DFT (LDA) predicts that B2NP (#31) (remark: without LO-TO splitting) has a highest optical phonon frequency at Γ of 1014 cm⁻¹.

DFT-r2SCAN predicts that A15 V3Ir (Pm-3n) (remark: without LO-TO splitting) has a highest optical phonon frequency at Γ of 343 cm⁻¹.

DFT-r2SCAN gives rhombohedral Ca3SiO5 (#160) (remark: without LO-TO splitting) a highest optical phonon frequency at Γ of 971 cm⁻¹.

DFT-r2SCAN gives EuNaGeO4 (#62) (remark: without LO-TO splitting) a highest optical phonon frequency at Γ of 808 cm⁻¹.

DFT-r2SCAN predicts that MgBi2S4 (#12) (remark: without LO-TO splitting) has a highest optical phonon frequency at Γ of 334 cm⁻¹.

DFT-r2SCAN predicts that Al3Hf2C4 (#194) (remark: has imaginary modes; without LO-TO splitting) has a highest optical phonon frequency at Γ of 815 cm⁻¹.

PET-OMat-S (machine-learned potential) predicts that CoFe7 (Fm-3m) (remark: without LO-TO splitting) has a highest optical phonon frequency at Γ of 257 cm⁻¹.

DFT-PBEsol gives VRuIr2O8 (Immm) (remark: doubtful; without LO-TO splitting) a highest optical phonon frequency at Γ of 730 cm⁻¹.

DFT-PBEsol predicts that Ta5Mo (Cmmm) (remark: without LO-TO splitting) has a highest optical phonon frequency at Γ of 203 cm⁻¹.

PET-OMat-S (machine-learned potential) predicts that CoFeSr6C8 (#2) (remark: without LO-TO splitting) has a highest optical phonon frequency at Γ of 1612 cm⁻¹.

DFT-r2SCAN predicts that MgSe2O5 (#60) (remark: without LO-TO splitting) has a highest optical phonon frequency at Γ of 910 cm⁻¹.

MACE-MPA-0 (machine-learned potential) gives Y2SiWO8 (#82) (remark: without LO-TO splitting) a highest optical phonon frequency at Γ of 874 cm⁻¹.

r²SCAN+D3(BJ) gives ZrSe5 (#63) (uniaxially strained by -2.4% along [001]) (remark: without LO-TO splitting) a highest optical phonon frequency at Γ of 308 cm⁻¹.

DFT-r2SCAN gives SiGe3 (Cmcm) (remark: without LO-TO splitting) a highest optical phonon frequency at Γ of 399 cm⁻¹.

DFT-r2SCAN predicts that orthorhombic CdKF3 (remark: without LO-TO splitting) has a highest optical phonon frequency at Γ of 478 cm⁻¹.

SevenNet-0 (machine-learned potential) predicts that Zn3HgBe3Se7 (#160) (remark: without LO-TO splitting) has a highest optical phonon frequency at Γ of 516 cm⁻¹.